DFT results

When ZrTiPd2Cu2Al2 (P-4m2) is calculated with GGA-PBEsol, the volume of the conventional unit cell is 118.4 Å³ and the number of formula units Z is 1.

When hcp Tl is calculated with RPBE, the unit cell volume (2 atoms) is 67.36 Å³.

When CCa₃Te (Pm3̄m, No. 221) is calculated with PET-OMat-S (machine-learned potential), the volume of the conventional unit cell is 127.0 Å³, the number of atoms in the cell is 5 and the volume per atom is 25.40 Å³.

When Al₂GaIn₅P₈ (Fmm2, No. 42) is calculated with SevenNet-l3i5 (machine-learned potential), the cell volume is 1555 Å³, the number of formula units Z is 4 and the volume per atom is 24.30 Å³.

When Cl₆CrRu (R3̄, No. 148) is calculated with r2SCAN+U, the volume of the unit cell (hexagonal axes, 48 atoms) is 1120 Å³.

When HfN₂V (R3̄m, No. 166) is calculated with PET-OMAD-S (machine-learned potential), the cell volume V (hexagonal axes, 12 atoms) is 119.4 Å³.

When Pt2Cu2AsPS4 (Cm) is calculated with HISS, the volume of the unit cell (20 atoms) is 336.5 Å³.

When AlNaO₂ (I4̄2d, No. 122) is calculated with HSE06, the volume of the unit cell (16 atoms) is 195.7 Å³.

When BiFO (Pbcm, No. 57) is calculated with r²SCAN, the unit-cell volume is 176.9 Å³, the number of formula units Z is 4 and the volume per atom is 14.74 Å³.

We ran SevenNet-0 (machine-learned potential) on Ag₂BaSeSiTe₃ (Cm, No. 8) and found that its unit cell volume is 501.8 Å³, its number of atoms in the cell is 16 and its volume per atom is 31.36 Å³.

We ran r²SCAN on MgZn5TeSSe4 (Cm) and found that its volume of the conventional unit cell is 569.4 Å³ and its number of formula units Z is 2.

When H₃Hf₅ (R3̄m, No. 166) is calculated with GGA-PBEsol, the volume of the conventional unit cell (hexagonal axes) is 689.8 Å³, the number of formula units Z is 6 and the volume per atom is 14.37 Å³.

When T2-B₂Nb₅Si is calculated with GGA-PBE, the unit-cell volume is 457.0 Å³ and the number of atoms in the cell is 32.

When AuMnTe₂ (R3̄m, No. 166) is calculated with r2SCAN+rVV10, the unit cell volume (hexagonal axes, Z = 3) is 340.1 Å³ and the volume per atom is 28.34 Å³.

We ran optB88-vdW on β-BeI₂ and found that its unit cell volume is 3188 Å³ and its number of atoms in the cell is 96.

When Al₂Ca₃P₄ (C2/c, No. 15) is calculated with r²SCAN, the unit cell volume (36 atoms) is 799.6 Å³.